First-principles data

La₄RuIn₁₂ in Im3̄m / r²SCAN (remark: metallic, and in good metals electrons carry most of the heat) / bulk over shear modulus 1.86 / longitudinal sound speed 3.79 km/s / transverse sound speed 2.12 km/s / mean sound speed 2.36 km/s / Debye temperature 237 K / minimum lattice thermal conductivity 0.51 W/(m K)
Mn₂Co₂NiIrAl₂ in P4̄m2 / r²SCAN / sizes of spin moments (with spin-orbit coupling, Mn) 3.29 μB / sizes of spin moments (with spin-orbit coupling, Co) 1.24 μB / sizes of spin moments (with spin-orbit coupling, Ni) 0.62 μB / net spin moment (with spin-orbit coupling) 9.10 μB per formula unit
HfNi₄Zn₈ in I4/mmm / r²SCAN / permittivity at 633 nm (ε1) -2.2 / permittivity at 633 nm (ε2) 18
K₂Ge₃Br₈ in C2/m / r2SCAN+rVV10 / band centre from the valence band top (filled shells, Br 4p) -2.04 eV
AgGa₃₂SiBi₁₆P₁₅ in P2, spin-restricted / r2SCAN+rVV10 / density 6.33 g/cm³ / cohesive energy 3.22 eV/atom
Fe₃GaSi₂ in P6/mmm / r²SCAN / volume 14 Å³ per atom
P6₃/mmc C (0001)/R3̄ CrCl₃ (0001) junction / r2SCAN+rVV10 / shortest distance across 3.27 Å / interface dipole -1.02 eV
Ca2Fe2CP2 in C2/m / r²SCAN / energy of formation -0.7 eV per atom
Fm3̄m VN (100)/Fm3̄m SnF₃ (100) junction / r2SCAN+rVV10 (remark: this method failed a lab check: work of separation) / work of separation 0.65 J/m²
Ni2CuSb in I4/mmm / r²SCAN / reflectance (450 nm) 49 % / reflectance (550 nm) 42 % / reflectance (633 nm) 26 % / reflectance (650 nm) 27 %
Ag₇BiCr₈Zr₈S₃₂ in Fmm2 / HSE06 / calculated band gap 0.0 eV
YBiO3 in Pnma, neutral Bi vacancy, Bi-rich / r²SCAN / change of net moment 1 μB
melt-quenched amorphous Al₂₅Si₁₂.₅O₆₂.₅, arsenic-on-aluminum substitution (As_Al), arithmetic mean over sites / HSE06 (remark: this method failed its lab check; a learned potential made the glass; HSE06 spreads holes too much in silica) / effective correlation energy U (charge +1) -0.71 eV / effective correlation energy U (charge 0) 3.00 eV
GaAlSe₂ in C2/c / r2SCAN+rVV10 / electrons per atom (filled shells, Ga 4s) 1.9 / band centre from the valence band top (filled shells, Ga 4s) -3.79 eV / electrons per atom (filled shells, Ga 4p) 1.0 / electrons per atom (filled shells, Al 3p) 1.7 / electrons per atom (filled shells, Se 4p) 4.6 / band centre from the valence band top (filled shells, Se 4p) -2.97 eV
trizinc diarsenate in P2₁/c, lithium-on-zinc substitution (Li_Zn), Wyckoff 4e, x = 0.02, y = 0.14, z = 0.61 / r2SCAN with HSE06 band edges (remark: further charges may be stable) / unpaired electrons (charge 0) 1 / unpaired electrons (charge -1) 0.00
YZr2Co9 in R3m / r²SCAN / magnetisation 0.80 T / spin polarisation at Fermi level -52 %